First-principles data

According to PBEsol, ZrAu (Pmma) has a bulk resistivity at room temperature of 38.1 μΩ-cm.

According to PBEsol, Ru6GeSi2 (P-6) has a bulk resistivity at room temperature of 111.2 μΩ-cm.

At the PBEsol level, brownmillerite-type Ca2MnAlO5 shows a bulk resistivity at room temperature of 320.0 μΩ-cm.

According to r²SCAN, Sr5Al9 intermetallic (R-3m) has a bulk resistivity at room temperature of 41.0 μΩ-cm.

According to r²SCAN, SrYRh4 (F-43m) has a bulk resistivity at room temperature of 25.0 μΩ-cm.

According to r²SCAN, NiCo2SiGe (P-6m2) (at 3 GPa) has a bulk resistivity at room temperature of 16.6 μΩ-cm.

According to r²SCAN, FeB-type YNi (Pnma) has a bulk resistivity at room temperature of 35.0 μΩ-cm.

According to PBEsol, Zr7In (Fm-3m) (remark: doubtful) has a bulk resistivity at room temperature of 89.3 μΩ-cm.

According to r²SCAN, D88 pentamolybdenum trisilicide has a bulk resistivity at room temperature of 71.0 μΩ-cm. In the lab, Mo5Si3 (I4/mcm) shows a resistivity of 45.9 μΩ cm (298 K).

At the r²SCAN level, Nb2C (Pnma) shows a bulk resistivity at room temperature of 36.0 μΩ-cm. In experiments on Nb2C (hcp, P63/mmc), the resistivity is 65 μΩ cm (298 K).

According to r²SCAN, TiMoPtNi intermetallic (Pmmm) has a bulk resistivity at room temperature of 15.2 μΩ-cm.

According to PBEsol, Fe15Ir (Pm-3m) has a bulk resistivity at room temperature of 15.0 μΩ-cm.